{"compound": "ReNi₂Os", "space_group": "Pmmn", "method": "r2SCAN", "total magnetic moment [μB/formula unit]": 0.00}
{"compound": "CuZr₄Se₄S₄", "space_group": "F4̄3m", "method": "r2SCAN", "magnetic moment [μB/formula unit]": 0.00}
{"compound": "Ag₄Pd₄Au₂Po₄Te₇", "space_group": "P3̄m1", "method": "r2SCAN+rVV10", "magnetic moment per formula unit [μB]": 0.00}
{"compound": "CsLiFe2Br8", "space_group": "C2/m", "method": "r2SCAN+U+rVV10", "net moment [μB/formula unit]": 0.00}